First-principles data

HSE06 gives Al₃Sc₂La₃O₁₂ in Ia3̄d a net moment of 0.00 μB per formula unit.
r2SCAN predicts that Ba₂OTe in P4/nmm has a net moment of 0.00 μB per formula unit.
r2SCAN predicts that AlRbSe₂ in I4̄2d has a net moment of 0.00 μB per formula unit.
r2SCAN+rVV10 gives Bi₂Au₃Na₂Cs in R3̄m a net moment of 0.00 μB per formula unit.
r2SCAN gives LiNi2Be in Fm-3m a net moment of 0.00 μB per formula unit.
r2SCAN predicts that Pt₆W₃CrV₂ in C2/m (remark: not the ground state) has a net moment of 3.34 μB per formula unit.
r2SCAN+U predicts that Mn2I3Cl in C2 has a net moment of 0.00 μB per formula unit.
r2SCAN+U+rVV10 predicts that CdMn5Br12 in C2/m has a net moment of 5.00 μB per formula unit.
r2SCAN gives KZn2O2 in I4/mmm a net moment of 0.00 μB per formula unit.
PBE+U gives WFe₂Sr₅O₁₀ in I4/mmm a net moment of 0.00 μB per formula unit.
PBE gives Zn₂NbTi₂Sc in P4/mmm a net moment of 0.00 μB per formula unit.
r2SCAN+rVV10 gives LuBiSe3 in Pnma a net moment of 0.00 μB per formula unit.
rev-vdW-DF2 predicts that gallium sesquisulfide (Ga₂S₃) in R3̄m has a net moment of 0.00 μB per formula unit.
r2SCAN predicts that BeCo₂Y₂Si in C2/m has a net moment of 0.00 μB per formula unit.
r2SCAN+rVV10 predicts that Ru₂CoS₆ in Pbca (remark: the magnetic order is undecided) has a net moment of 1.00 μB per formula unit.
r2SCAN predicts that GdC4 in Immm (remark: the magnetic order is undecided) has a net moment of 0.00 μB per formula unit.
r2SCAN+rVV10 gives MnLaC in P4/nmm a net moment of 1.73 μB per formula unit.
r2SCAN gives Sn₂MgY₃ in P3̄m1 a net moment of 0.00 μB per formula unit.
HSE06+D3 predicts that BeZnSi₂N₄ in Pc has a net moment of 0.00 μB per formula unit.
r2SCAN predicts that IrMnO₄ in P2/m (remark: doubtful; another spin order may be lower) has a net moment of 2.02 μB per formula unit.
vdW-DF3-opt2 predicts that dwornikite (NiSO₄·H₂O) (remark: in its own antiferromagnetic order) has a net moment of 0.00 μB per formula unit.
HSE06+D3(BJ) gives V₂MgI₆ in C2/m (remark: other calculations of this phase find no net moment) a net moment of 6.00 μB per formula unit.
r2SCAN+rVV10 gives Ge₂H₂O₃ in Fd3̄m a net moment of 0.00 μB per formula unit.
PBE+U predicts that Co₂SrSi₂O₈ in C2 (remark: another spin order may be lower) has a net moment of 8.00 μB per formula unit.